First-principles data

Calculations on rhombohedral CoGeTe3 [R-3, no. 148] (T = 300 K) with r2SCAN+rVV10 yield a cubic anharmonicity of the forces at classical thermal amplitudes as a percentage of the harmonic term of 16, a percent 4-phonon contribution to τ⁻¹ of heat-carrying phonons of 8 and an off-diagonal contribution to lattice thermal conductivity in percent of 1.